NaNd4Ga6Al6 (Im-3m, #229) was studied in a learned potential, quasi-harmonic to first order, at constant pressure, on a structure that the potential relaxed and DFT didn't, where its heat capacity at constant pressure at 300 K by a learned potential equals 410 J/(mol K). Within r2SCAN, CuZrTiO5 (P212121, #19) is found to have a vibrational entropy (50 K) of 8.0 J/(mol K), a vibrational entropy (100 K) of 33.6 J/(mol K), a vibrational entropy (200 K) of 92.8 J/(mol K), a vibrational entropy (298 K) of 147.2 J/(mol K), a vibrational entropy (600 K) of 265.6 J/(mol K) and a vibrational entropy (1000 K) of 363.2 J/(mol K). TbRu2Ge2 (I4/mmm, #139) was studied in r2SCAN, where its energy above hull equals 0.0 meV/atom, its states at Fermi level equals 0.44 per eV per atom, its unenhanced Sommerfeld coefficient equals 5.15 mJ/(mol K²) and its density equals 9.53 g/cm³. BiIn2Se4I (Pnma, #62) was studied in r²SCAN+rVV10, where its vibrational entropy (50 K) equals 70.4 J/(mol K), its vibrational entropy (100 K) equals 158.4 J/(mol K), its vibrational entropy (200 K) equals 278.4 J/(mol K), its vibrational entropy (298 K) equals 354.4 J/(mol K), its vibrational entropy (600 K) equals 491.2 J/(mol K) and its vibrational entropy (1000 K) equals 592.8 J/(mol K). Within PBEsol+DMFT, Zr2CrZn3 (R-3m) is found to have an electronic heat capacity coefficient γ of 25.068 mJ/(mol K²). Within r²SCAN+U, Ag6CoF12 (P-1, #2) is found to have an isochoric heat capacity (50 K) of 148 J/(mol K), an isochoric heat capacity (100 K) of 279 J/(mol K), an isochoric heat capacity (200 K) of 395 J/(mol K), an isochoric heat capacity (298 K) of 433 J/(mol K), an isochoric heat capacity (600 K) of 464 J/(mol K) and an isochoric heat capacity (1000 K) of 469 J/(mol K). Within r2SCAN, Y2NbPt3Ge4 (P-4m2, #115) is found to have an energy above hull of 83 meV/atom, a cohesive energy of 5.58 eV/atom, a states at Fermi level of 0.36 per eV per atom, an unenhanced Sommerfeld coefficient of 8.5 mJ/(mol K²), a density of 10.1 g/cm³ and a formation energy with spin-orbit coupling of -0.846 eV/atom. CdSiN2 (I-42d, #122) was studied in r2SCAN, where its isochoric heat capacity (50 K) equals 11.6 J/(mol K), its isochoric heat capacity (100 K) equals 26.0 J/(mol K), its isochoric heat capacity (200 K) equals 49.2 J/(mol K), its isochoric heat capacity (298 K) equals 65.6 J/(mol K), its isochoric heat capacity (600 K) equals 87.6 J/(mol K) and its isochoric heat capacity (1000 K) equals 94.8 J/(mol K).